Simulation summary

Compound	Symmetry	Theory	Result
cubic Zn3MgS4	P-43m	HISS	unit cell volume 162.3 Å³; number of formula units Z 1
Rh5InAl4	P4/mmm	r2SCAN+SOC	unit cell volume 138.8 Å³; number of atoms in the cell 10